With PET-MAD-S 1.6 (machine-learned potential), we obtain for B2 RuSi a conventional cell volume of 24.75 Å³ and a number of formula units Z of 1.